{"formula": "Ba2MnO3", "sg": "C2/c, No. 15", "case": "absolute temperature 300 K", "xc": "r2SCAN+U", "third-order anharmonic force in classically sampled thermal configurations as a percent of the harmonic force": 20, "% of heat-carrying phonon scattering from 4ph processes": 7, "tunnelling contribution as a percentage of thermal conductivity": 19}
{"formula": "SrCaYRuO6", "sg": "Pc", "case": "at 300 K", "xc": "r²SCAN", "third-order anharmonic force in classically sampled thermal configurations as a percent of the harmonic force": 15, "% of heat-carrying phonon scattering from 4ph processes": 11, "tunnelling contribution as a percentage of thermal conductivity": 17}